Simulation summary

At the r2SCAN+rVV10 with HSE06 band edges level, the V<sub>Mg</sub> defect in tetragonal ordered Mg<sub>0.5</sub>Hg<sub>0.25</sub>Cd<sub>0.25</sub>Se in I-42m, tetragonal (remark: further charges may be stable) shows a number of unpaired electrons per defect of charge +2 of 0.00, a number of unpaired electrons per defect of charge 0 of 0.00, a number of unpaired electrons per defect of charge -1 of 1 and a number of unpaired electrons per defect of charge -2 of 0.00.

According to r2SCAN + spin-orbit coupling, holes in tetragonal CuGa<sub>2</sub>AsTe<sub>2</sub> in I-4m2, tetragonal (remark: The undoped crystal's own electrons and holes change the coefficient by 10 μV/K or more up to 10¹⁹ per cm³ at 600 K and up to 10¹⁹ at 900 K, and the second set's often at heavier doping and lower temperature too. Those values, of which some even have their sign reversed, hang on the gap, and on giving electrons and holes the same relaxation time. r2SCAN usually makes a gap too narrow. HSE06 gives these bands a gap of 0.77 eV) has a Seebeck coefficient α for a doping density of 1e+18/cm³ at room temperature of 359 uV/K, a Seebeck coefficient α for a doping density of 1e+19/cm³ at room temperature of 203 uV/K, a Seebeck coefficient α for a doping density of 1e+20/cm³ at room temperature of 99 uV/K and a Seebeck coefficient α for a doping density of 1e+21/cm³ at room temperature of 41 uV/K.

According to HSE06 + spin-orbit coupling, ScNbS4 in C2/m has a lowest principal conductivity over scattering time at room temperature without doping of 0.0013 ×10¹⁸ per Ω m s, a lowest principal conductivity over scattering time at 600 K without doping of 0.098 ×10¹⁸ per Ω m s and a lowest principal conductivity over scattering time at 900 K without doping of 0.60 ×10¹⁸ per Ω m s.

According to r2SCAN, orthorhombic ordered Mg<sub>0.25</sub>Cd<sub>0.25</sub>Zn<sub>0.5</sub>Se in Amm2, orthorhombic has a lowest optical-branch frequency at the BZ center (negative for an imaginary mode) of 43.36 1/cm, a direction-averaged optical dielectric constant of 5.829 and a directionally averaged long-wavelength refractive index of 2.414.

According to r2SCAN, rhombohedral Bi<sub>6</sub>SbO<sub>12</sub> in R-3, rhombohedral has a N_6s(E<sub>F</sub>) of Bi in states/(eV·Bi atom) of 0.29, a N_6p(E<sub>F</sub>) of Bi in states/(eV·Bi atom) of 0.11, a N_5s(E<sub>F</sub>) of Sb in states/(eV·Sb atom) of 0.002, a N_5p(E<sub>F</sub>) of Sb in states/(eV·Sb atom) of 0.014 and a N_2p(E<sub>F</sub>) of O in states/(eV·O atom) of 0.56.

At the r2SCAN level, Cr3Pt in Pm-3n shows an imaginary part of the interband dielectric function at 0.5 eV of 88, an imaginary part of the interband dielectric function at 0.75 eV of 64, an imaginary part of the interband dielectric function at 1 eV of 40, an imaginary part of the interband dielectric function at 1.25 eV of 26, an imaginary part of the interband dielectric function at 1.5 eV of 28 and an imaginary part of the interband dielectric function at 2 eV of 22.

At the r2SCAN+rVV10 level, monoclinic Cs<sub>2</sub>Tl<sub>2</sub>IrO<sub>4</sub> in C2/m, monoclinic shows an effective mass of electrons of 10.00 m₀.

According to r2SCAN, monoclinic Zr<sub>2</sub>Te in C2/m, monoclinic has a shear modulus of elasticity of 33.0 GPa, an elastic modulus (E) of 89.4 GPa, a Poisson's coefficient ν of 0.35, a theoretical density of 7.34 g/cm^3, an inverse volume compressibility of 101 GPa and a universal anisotropy factor A<sub>U</sub> of 3.4.

According to RS-DDH, trigonal TiSi<sub>4</sub>C<sub>5</sub> in P3m1, trigonal has a theoretical energy band gap of 1.65 eV.

According to r2SCAN, cubic BaSrZnGe in F-43m, cubic has a theoretical energy band gap of 0.00 eV.

According to r2SCAN, tetragonal Hf<sub>2</sub>Ni<sub>2</sub>AlSb in I-42d, tetragonal has a bulk modulus B<sub>0</sub> of 139 GPa.

According to r2SCAN+rVV10, monoclinic As<sub>2</sub>Se<sub>2</sub>S in C2/m, monoclinic has a minimum As–S interatomic distance of 2.31 Å and a minimum As–Se interatomic distance of 2.44 Å.

According to r2SCAN+rVV10, BaRh4Sb12 in Im-3 has an imaginary part of the interband dielectric function at 0.5 eV of 32, an imaginary part of the interband dielectric function at 0.75 eV of 11, an imaginary part of the interband dielectric function at 1 eV of 13, an imaginary part of the interband dielectric function at 1.25 eV of 9.4, an imaginary part of the interband dielectric function at 1.5 eV of 10 and an imaginary part of the interband dielectric function at 2 eV of 29.

According to HSE06, monoclinic AgAuSnO<sub>2</sub> in C2/c, monoclinic has a theoretical energy band gap of 1.44 eV.

At the HSE06+D3(BJ) level, tetragonal Zr<sub>2</sub>SiAsTe<sub>2</sub> in P-4m2, tetragonal (+2.25% (001) biaxial strain) (remark: doubtful: it relaxed to a cell whose proportions differ from the given one's by over 8%) shows a DOS near E<sub>F</sub> (about ±0.2 eV) of 0.183 states/eV per atom, a strain energy per atom of 2.681 meV/atom and a half-trace of the in-plane stress tensor (compression negative) of -0.134 GPa.

At the r2SCAN level, NdNi2Al3 in P6/mmm shows a free-carrier plasma energy without interband screening of 4.74 eV, a minimum unscreened ħω_p over polarizations of 4.55 eV, an energy of the lowest plasmon mode of 15.31 eV, a total solar absorptance of an opaque surface of 45 %, a T<sub>lum</sub> (film thickness 10 nm) of 28 % and a spectral extent of optical hyperbolicity of 0.00 eV.

At the r2SCAN level, NaPuO(AsO4) in C2/c shows a net magnetic moment μ of 0.50 Bohr magnetons per atom.

According to r2SCAN+rVV10, amorphous 33.5HfO<sub>2</sub>·29.2TiO<sub>2</sub>·29.2ZrO<sub>2</sub>·8.1Y<sub>2</sub>O<sub>3</sub> (remark: a learned potential made the glass; this method failed its lab check; its conductivities tend to be low) has a harmonic (Allen-Feldman) thermal conductivity at 600 K of 1.12 W m⁻¹ K⁻¹.

At the r2SCAN level, trigonal La<sub>3</sub>Zn<sub>2</sub>Al in P-3m1, trigonal shows a CIE 1976 lightness of 82, a CIELAB red-green coordinate a* of -3, a CIELAB b* of -2 and a CIELAB chroma C* of 4.

At the WC level, the Fe<sub>Al</sub> defect in cubic NiCuAl<sub>2</sub> in Fm-3m, cubic (1 out of 16) shows a DOS near E<sub>F</sub> (about ±0.4 eV) of 0.314 states/eV per atom, a spin polarization near the Fermi level of -12.09 %, a M<sub>tot</sub> per cell of 3.012 μB and a largest local spin magnetic moment μ<sub>spin</sub> of 2.588 μB.

According to r2SCAN, MoPd4Ag in Pmmm has a bulk modulus B<sub>0</sub> of 185 GPa.

According to r2SCAN+rVV10, triclinic C<sub>24</sub>H<sub>20</sub>Mn<sub>3</sub>N<sub>10</sub>O<sub>10</sub> in P-1, triclinic has a first-order pressure coefficient of the electronic gap of -97.1 meV/GPa, a theoretical band gap volume deformation potential of 1.73 eV, a theoretical direct-gap volume deformation potential a<sub>V</sub> of 2.37 eV, a fractional change in magnetic moment per fractional change in volume of -0.03 and an inverse volume compressibility of 17.9 GPa.

According to r2SCAN, tetragonal MnPd<sub>14</sub>Sn in P4/mmm, tetragonal has an average Bader charge of Mn of 0.98 e, an average Bader charge of Pd of -0.14 e and an average Bader charge of Sn of 0.94 e.

At the HSE06 + spin-orbit coupling level, holes in trigonal Sr<sub>3</sub>SeS<sub>2</sub> in P-3m1, trigonal shows a Seebeck coefficient α for a doping density of 1e+18/cm³ at 900 K of 672 uV/K, a Seebeck coefficient α for a doping density of 1e+19/cm³ at 900 K of 475 uV/K, a Seebeck coefficient α for a doping density of 1e+20/cm³ at 900 K of 284 uV/K and a Seebeck coefficient α for a doping density of 1e+21/cm³ at 900 K of 128 uV/K.

According to r2SCAN, the tetragonal Mn<sub>4</sub>Pd<sub>3</sub>Pt (213) surface in I4/mmm, tetragonal has a surface formation energy of 1.86 J m⁻².

At the HSE06 level, La4Ni3O10 in Cmce shows a theoretical energy band gap of 0.00 eV.

According to r2SCAN+U, monoclinic Ni<sub>5</sub>O<sub>8</sub> in C2/m, monoclinic has a Ni-projected mean phonon frequency of 313 1/cm and an O-projected mean phonon frequency of 507 1/cm.

According to PET-OMAD-S (machine-learned potential), the rhombohedral Ge<sub>6</sub>SiC (11-20) surface in R3m, rhombohedral (d<sub>slab</sub> = 9.5 Å) has a surface formation energy of 0.78 J m⁻².

At the optPBE-vdW level, the tetragonal RhPt<sub>2</sub>Zn (100) surface in I4/mmm, tetragonal (d<sub>slab</sub> = 5.8 Å) shows a net magnetic moment μ of 0.00 Bohr magnetons per atom.

At the r2SCAN level, monoclinic ScAu<sub>8</sub>Ga<sub>2</sub> in C2/m, monoclinic shows a small-sphere absorption in water over the 400–700 nm range of 14 μm²/μm³ and a small-sphere absorption in water over the 700–1350 nm range of 3.2 μm²/μm³.

At the r2SCAN level, monoclinic La<sub>2</sub>AuGa<sub>2</sub> in C2/m, monoclinic shows a per-atom electron population of the occupied Ga(4s) states of 1.2, a centroid of the occupied Ga 4s PDOS (E<sub>F</sub> = 0) of -6.07 eV, a per-atom electron population of the occupied Ga(4p) states of 2.3 and a centroid of the occupied Ga 4p PDOS (E<sub>F</sub> = 0) of -1.78 eV.

At the r2SCAN + spin-orbit coupling level, n-type carriers in cubic magnesium dioxide shows a peak relaxation-time-normalized power factor at room temperature of 53 ×10¹⁰ W/(m K² s), a peak relaxation-time-normalized power factor at 600 K of 67 ×10¹⁰ W/(m K² s) and a peak relaxation-time-normalized power factor at 900 K of 71 ×10¹⁰ W/(m K² s).